First-principles data

Q: What does DFT (r2SCAN) give for the (100) facet of HfIn in P4/mmm (a half-occupied layer of In termination above Hf)?
A: The direction-averaged surface stress (tensile positive) is 0.8 N/m.

Q: What does r2SCAN+rVV10 give for Y10Sb3Te3 in P-62m?
A: The magnetic moment is 0.0 μ_B/atom.